L10 FePd (space group P4/mmm) by MACE-MPA-0 (machine-learned potential) => cell volume V (Z = 1) 28.05 Å³
cubic MgZn3Se4 (space group P-43m) by PBEsol => unit cell volume 186.5 Å³, number of formula units Z 1
monoclinic RbGaGeBr2Cl4 (space group C2) by LDA => unit cell volume 518.7 Å³, number of formula units Z 2
trigonal Fe4AlGe (space group P3m1) by r2SCAN => cell volume V (6 atoms) 72.36 Å³
rhombohedral Pt3Te4S2 (space group R3) by PET-OMat-S (machine-learned potential) => cell volume V (hexagonal axes, Z = 3) 646.5 Å³, volume per atom 23.94 Å³
orthorhombic BaCaAg (space group Pmm2) by r2SCAN => unit cell volume (6 atoms) 245.2 Å³, volume per atom 40.86 Å³
orthorhombic Ti5Co6Ni (space group Immm) by PBEsol => unit-cell volume 289.3 Å³, number of formula units Z 2
Ba3Ca3BiSb2H3 (space group R32) by AM05 => volume of the conventional unit cell (hexagonal axes, Z = 3) 1009 Å³